First-principles data

Pd6PtZn [P4/mmm, No. 123] was studied in DFT-r2SCAN, where its 450 nm reflectance equals 61 %, its 550 nm reflectance equals 67 %, its 633 nm reflectance equals 71 % and its 650 nm reflectance equals 72 %.
Sc2AgS [Cmcm, No. 63] was studied in DFT-r2SCAN, where its 450 nm reflectance equals 35 %, its 550 nm reflectance equals 42 %, its 633 nm reflectance equals 60 % and its 650 nm reflectance equals 62 %.
BaMgGaSn2 [I-4m2, No. 119] was studied in DFT-r2SCAN, where its 450 nm reflectance equals 55 %, its 550 nm reflectance equals 58 %, its 633 nm reflectance equals 57 % and its 650 nm reflectance equals 55 %.
Within DFT-r2SCAN, V6GeSb [Pm-3, No. 200] is found to have a 450 nm reflectance of 58 %, a 550 nm reflectance of 60 %, a 633 nm reflectance of 63 % and a 650 nm reflectance of 63 %.